{"compound": "AuPt9V2", "space_group": "P4/mmm, tetragonal", "system": "neutral Va_Pt center (site 1 of 4), 24-atom cell", "method": "GGA-PBEsol", "average outward relaxation of the first-neighbor shell around the defect [angstrom]": -0.008, "greatest distance moved by any host atom [angstrom]": 0.035}
{"compound": "MnMoV2", "space_group": "P4/mmm, tetragonal", "system": "neutral Mo_Mn center, 32-atom cell", "method": "r²SCAN", "average outward relaxation of the first-neighbor shell around the defect [angstrom]": 0.044, "greatest distance moved by any host atom [angstrom]": 0.044}
{"compound": "Ru5Nb3B2", "space_group": "P4/mbm, tetragonal", "system": "neutral Va_Ru center (4-fold site), 40-atom cell", "method": "r²SCAN", "average outward relaxation of the first-neighbor shell around the defect [angstrom]": -0.125, "greatest distance moved by any host atom [angstrom]": 0.130}
{"compound": "Ag5In2Sn", "space_group": "Pmmm", "system": "neutral Ag vacancy (site 2 of 4), 32-atom cell", "method": "r²SCAN", "average outward relaxation of the first-neighbor shell around the defect [angstrom]": -0.048, "greatest distance moved by any host atom [angstrom]": 0.162}